First-principles data

formula; space group; case; method; remark; result
CoMo2; I4/mcm; -; r2SCAN meta-GGA; -; largest on-site spin moment (sphere-integrated) 0.77 μ_B
TiCrIn2F8; P-1; at a temperature of 300 K; r²SCAN+U+rVV10; -; "wavenumber below which modes carry 50% of the heat in a polycrystal with 100 nm grains 191 cm^-1; wavenumber below which modes carry 90% of the heat in a polycrystal with 100 nm grains 399 cm^-1"
C18H17ClN2O2; P-1; -; HSE06 hybrid DFT; -; calculated energy gap 2.57 eV
Fd-3m La2Zr2O7(110) on a Fm-3m SrO(100) substrate; -; -; r²SCAN+rVV10; -; "work of separation per unit area 1.12 J m-2; minimum interfacial distance 2.10 Å; interface dipole 1.10 eV"
Cu2La6SiGeSe14; P3; -; HISS+SOC; -; mean atomic volume 25.6 Å^3/atom
molysite (FeCl3); -; -; r²SCAN+U+rVV10; -; magnetic moment 0.00 μB per atom
TiCaN2; Pmmn; holes; r²SCAN+SOC; The undoped crystal's own electrons and holes change the coefficient by 10 μV/K or more up to 10¹⁸ per cm³ at 900 K, and the second set's often at heavier doping and lower temperature too. Those values hang on the gap, and on giving electrons and holes the same relaxation time. r2SCAN usually makes a gap too narrow. HSE06 gives these bands a gap of 1.84 eV; maximum power factor divided by relaxation time at 300 K with a Seebeck coefficient magnitude of at least 100 μV/K 9.1 ×10¹⁰ W/(m K² s)
NpBaO4; Pbcm; -; Boltzmann equation in r²SCAN+rVV10; -; "ratio of coherence conductivity κ_c to total lattice thermal conductivity κ_L at 300 K (BTE with the r2SCAN functional) 8.33 %; ⟨Γ/ω⟩ (phonon BTE, r2SCAN, 300 K) 2.03 %"